With r2SCAN+U, we obtain for LiMnV(PO4)3 in P-1, no. 2 an electrons per atom (filled shells, O 2p) of 5.0 and a band centre from the valence band top (filled shells, O 2p) of -3.54 eV.
With PBEsol, we obtain for Cr4BC in I422 (+0.8% biaxial strain in the (001) plane) a volume of 9.0 Å³ per atom.
Calculations on the Mn-Rh-Ga compound MnRh2Ga4 in P4/mmm, no. 123 with PBEsol yield an elastic Debye temperature of 339.2 K.
Calculations on K2TiO2S in Cmcm, no. 63 with HSE06 yield a computed band gap of 3.74 eV.